DFT results

β-molybdenum disilicide / SevenNet-0 (machine-learned potential) / volume of the conventional unit cell: 122.0 Å³ / number of formula units Z: 3
calcite-type cadmium carbonate / PBE+D3 / unit cell volume (hexagonal axes, 30 atoms): 357.5 Å³
vanadium dioxyfluoride (space group Cc, #9) / r²SCAN / volume of the unit cell: 195.0 Å³ / number of formula units Z: 4
Nb3W2Al (space group P4/mmm, #123) / HISS / unit cell volume (Z = 1): 99.97 Å³ / volume per atom: 16.66 Å³
Cs2TlScBr6 (space group R-3) / r2SCAN+rVV10 / unit-cell volume (hexagonal axes, 30 atoms): 1116 Å³
Rb4CdP2 (space group R-3m, #166) / r2SCAN+rVV10 / conventional cell volume (hexagonal axes): 831.4 Å³ / number of atoms in the cell: 21
Sc2RhGeSi (space group C2/m, #12) / MACE-MPA-0 (machine-learned potential) / cell volume V (Z = 4): 350.9 Å³
omega-titanium / GFN1-xTB (tight binding) / unit cell volume: 54.64 Å³ / number of atoms in the cell: 3
FrBiBr6 (space group R-3, #148) / SOGGA / cell volume (hexagonal axes, Z = 3): 836.3 Å³ / volume per atom: 34.85 Å³
YAuSn (space group P6_3mc, #186) / r²SCAN / unit-cell volume (Z = 2): 141.3 Å³
KPuBr5 (space group C2/c, #15) / r2SCAN+U / volume of the conventional unit cell (28 atoms): 1105 Å³
ferroelectric strontium bismuth niobate / rev-vdW-DF2 / unit cell volume: 775.0 Å³ / number of atoms in the cell: 56
MnPt7 (space group I4/mmm, #139) / r2SCAN-L / cell volume: 248.4 Å³ / number of formula units Z: 2
InTe2 (space group P-3m1, #164) / r²SCAN / volume of the unit cell: 91.95 Å³ / number of atoms in the cell: 3 / volume per atom: 30.65 Å³
Rb2PdCuF6 (space group Fm-3m) / r²SCAN / cell volume V: 584.3 Å³ / number of formula units Z: 4
SrSnTe2 (space group Fd-3m, #227) / HSEsol / volume of the conventional unit cell: 2180 Å³ / number of formula units Z: 16 / volume per atom: 34.07 Å³
TaBr2Cl3 (space group Pmmn, #59) / rev-vdW-DF2 / cell volume: 398.8 Å³ / number of formula units Z: 2
In4AlN4As (space group Imm2, #44) / GGA-PBE / unit cell volume (20 atoms): 338.3 Å³
SnPbCdO2Cl2 (space group Cm, #8) / LDA / volume of the conventional unit cell: 278.0 Å³ / number of formula units Z: 2 / volume per atom: 19.86 Å³
CaPbTe2 (space group P4/mmm, #123) / B3PW91 / conventional cell volume (4 atoms): 135.8 Å³ / volume per atom: 33.96 Å³
elpasolite Rb2NaInF6 / PET-OMAD-S (machine-learned potential) / cell volume (40 atoms): 658.5 Å³ / volume per atom: 16.46 Å³
Cd3Zn7Al4Se15 (space group P1) / r²SCAN / conventional cell volume: 717.5 Å³ / number of formula units Z: 1
3R-niobium disulphide / PBE+D3(BJ) / volume of the unit cell (hexagonal axes): 166.3 Å³ / number of formula units Z: 3 / volume per atom: 18.48 Å³
Y2Fe14B (space group P4_2/mnm, #136) / r²SCAN / volume of the unit cell (Z = 4): 913.9 Å³ / volume per atom: 13.44 Å³